Computed values

According to PET-OMAD-S (machine-learned potential), the (11-20) surface of SnGe4SSe4 in R3m (5.9 Å film) has a γ_surf of 0.52 J m⁻².
At the r2SCAN+rVV10 level, CaCO3·H2O in P31 shows a H 1s PDOS per atom integrated over occupied states of 0.4, a mean energy of the filled hydrogen 1s states measured from the valence band edge of -7.17 eV, a C 2p PDOS per atom integrated over occupied states of 1.4, a mean energy of the filled carbon 2p states measured from the valence band edge of -5.53 eV, an O 2p PDOS per atom integrated over occupied states of 4.9 and a mean energy of the filled oxygen 2p states measured from the valence band edge of -3.10 eV.
At the HSE06 + SOC level, electron carriers in RbPO3 in P21/c shows a peak relaxation-time-normalized power factor at 300 K of 2.9 ×10¹⁰ W/(m K² s), a peak relaxation-time-normalized power factor at 600 K of 8.2 ×10¹⁰ W/(m K² s) and a peak relaxation-time-normalized power factor at 900 K of 15 ×10¹⁰ W/(m K² s).
According to r2SCAN+rVV10, Na2TmSbSe4 in P2/m has an electron effective mass of 0.30 m_e.